Simulation summary

Formula & Symmetry & Theory & Result \\
\hline
iron tin iodide (Fe$_2$SnI$_8$) & C2/m & r²SCAN+U+rVV10 & volume of the conventional unit cell 900.7 Å³; number of atoms in the cell 22; volume per atom 40.94 Å³ \\
ordered MgS$_{0.2}$Te$_{0.8}$ & R3m & MACE-MPA-0 (machine-learned potential) & cell volume (hexagonal axes, 30 atoms) 959.2 Å³ \\
ZrCuGe & Pnma & DFT (r2SCAN) & unit cell volume 193.3 Å³; number of atoms in the cell 12; volume per atom 16.11 Å³ \\
HgCdSSe & P63mc & DFT (r2SCAN) & cell volume V 219.3 Å³; number of atoms in the cell 8 \\
aluminum nitride (AlN) & Fm$\bar{3}$m & hybrid DFT (HSE06) & unit cell volume 65.50 Å³; number of atoms in the cell 8 \\
BiGaS3 & Ama2 & r²SCAN+rVV10 & unit cell volume (20 atoms) 510.6 Å³ \\
Ca$_2$U$_3$O$_4$Cl$_{14}$ & P$\bar{1}$ & r²SCAN+rVV10 & cell volume (Z = 1) 598.7 Å³ \\
Cu2TiN2 & P-3m1 & DFT-PBEsol & cell volume V (Z = 1) 49.50 Å³ \\
wurtzite CdTe & - & WC & unit cell volume 135.6 Å³; number of atoms in the cell 4 \\
ZrAuZn4 & P6/mmm & PET-MAD-S 1.6 (machine-learned potential) & unit cell volume (6 atoms) 94.93 Å³ \\
CdAl$_2$SiN$_4$ & Pc & r²SCAN+rVV10 & unit cell volume (Z = 2) 177.3 Å³; volume per atom 11.08 Å³ \\
strontium lanthanum molybdenum oxide (Sr$_3$LaMo$_3$O$_{12}$) & P$\bar{1}$ & hybrid DFT (HSE06) & conventional cell volume 489.1 Å³; number of formula units Z 2; volume per atom 12.87 Å³ \\
Pb$_3$Hg$_2$SSe$_4$ & R3m & HISS & cell volume V (hexagonal axes) 1017 Å³; number of atoms in the cell 30 \\
Ga2AlSbAs2 & C2 & MACE-MPA-0 (machine-learned potential) & unit-cell volume (24 atoms) 610.7 Å³ \\
indium aluminum phosphide (InAlP$_2$) & P$\bar{4}$m2 & PET-OMat-S (machine-learned potential) & unit cell volume 93.71 Å³; number of formula units Z 1 \\
ordered In$_{0.5}$Ga$_{0.5}$N & P3m1 & DFT-PBE & cell volume (4 atoms) 55.36 Å³ \\
ordered Sb$_2$Te$_{0.5}$Se$_{2.5}$ & P2/m & r²SCAN+rVV10 & unit cell volume 281.4 Å³; number of atoms in the cell 10; volume per atom 28.14 Å³ \\
Sc2Ni2Sn & P4/mbm & DFT-PBEsol & unit-cell volume (10 atoms) 164.8 Å³; volume per atom 16.48 Å³ \\
Pb3Hg3SeTe5 & Pmm2 & DFT-PBEsol & volume of the conventional unit cell (12 atoms) 466.5 Å³ \\
Cu(IO3)2 & P21 & r²SCAN+U & cell volume V (Z = 2) 264.4 Å³ \\
silver platinum oxide (AgPtO$_2$) & P2/m & DFT (r2SCAN) & cell volume (Z = 2) 108.6 Å³ \\
SnSi5 & P-3m1 & GFN1-xTB (tight binding) & unit cell volume (Z = 2) 280.8 Å³ \\
RbKTe & F-43m & PET-OMAD-S (machine-learned potential) & volume of the unit cell 566.9 Å³; number of formula units Z 4 \\
Sr-Ag-Ga compound SrAg$_3$Ga$_2$ & P6/mmm & DFT (LDA) & cell volume 116.5 Å³; number of formula units Z 1 \\